Within PBEsol, KLiMn2O4 (Pmm2) is found to have a volume of the unit cell of 96.84 Å³, a number of formula units Z of 1 and a volume per atom of 12.11 Å³. FeCo3Pt (R3m) was studied in r2SCAN, where its unit cell volume (hexagonal axes, 15 atoms) equals 183.5 Å³ and its volume per atom equals 12.23 Å³. Within HSE06, KGaC (P63/mmc) is found to have a volume of the conventional unit cell (6 atoms) of 108.7 Å³. Within r²SCAN+rVV10, potassium tetrachlorogallate (Pnma) is found to have a unit cell volume (24 atoms) of 678.5 Å³ and a volume per atom of 28.27 Å³. Y2Rh2In (P4/mbm) was studied in PBE, where its cell volume V equals 214.6 Å³ and its number of formula units Z equals 2. Within PBE, In3AlSb4 (R3m) is found to have a unit cell volume (hexagonal axes) of 845.5 Å³ and a number of formula units Z of 3. C10H18FN7STe (P-1) was studied in r²SCAN+rVV10, where its volume of the conventional unit cell (76 atoms) equals 760.0 Å³. TaNb5N3 (Cm) was studied in HSE06, where its cell volume (Z = 2) equals 238.0 Å³. Within r2SCAN, ZrTaAg (P4/nmm) is found to have a cell volume V of 115.3 Å³ and a number of formula units Z of 2. Sn4S6SeTe (P3m1) was studied in r²SCAN+rVV10, where its unit-cell volume equals 294.6 Å³ and its number of formula units Z equals 1. Within r2SCAN, ThPt (Cmcm) is found to have a volume of the conventional unit cell of 197.3 Å³ and a number of formula units Z of 4. Within LDA, K2HgSnSe4 (I-42m) is found to have a volume of the conventional unit cell of 419.8 Å³ and a number of atoms in the cell of 16. BaYCuTe2Se (Cmc21) was studied in PBEsol, where its unit cell volume (24 atoms) equals 688.6 Å³. TlEuI3 (Cmcm) was studied in r²SCAN+rVV10, where its cell volume V (Z = 4) equals 823.4 Å³. MnFe2Pt3Ni6 (Pmm2) was studied in SevenNet-l3i5 (machine-learned potential), where its unit-cell volume (12 atoms) equals 148.9 Å³. GePbC2 (P-6m2) was studied in rev-vdW-DF2, where its volume of the conventional unit cell equals 72.89 Å³ and its number of formula units Z equals 1. Within SCAN, SrPtZn (P63/mmc) is found to have a unit-cell volume of 137.7 Å³ and a number of atoms in the cell of 6. Within LDA, La2Te2S (R-3m) is found to have a volume of the unit cell (hexagonal axes) of 498.3 Å³, a number of formula units Z of 3 and a volume per atom of 33.22 Å³. lithium hexafluoroarsenate (R-3) was studied in PBEsol+D3(BJ), where its volume of the conventional unit cell (hexagonal axes) equals 267.5 Å³ and its number of atoms in the cell equals 24. Ga2AlN3 (P3m1) was studied in LDA, where its volume of the conventional unit cell (6 atoms) equals 65.07 Å³. Tl4YAc3Te8 (R-3m) was studied in r²SCAN+rVV10, where its unit cell volume (hexagonal axes) equals 1841 Å³ and its number of formula units Z equals 3. Within optPBE-vdW, ZrNb2WS8 (P3m1) is found to have a conventional cell volume of 248.2 Å³ and a number of atoms in the cell of 12. Within r2SCAN, Zr4Ti3Cu6 (R-3m) is found to have a volume of the conventional unit cell (hexagonal axes, Z = 3) of 622.0 Å³. Within PET-MAD-S 1.6 (machine-learned potential), cooperite (platinum(II) sulfide) is found to have a cell volume V of 74.53 Å³, a number of atoms in the cell of 4 and a volume per atom of 18.63 Å³.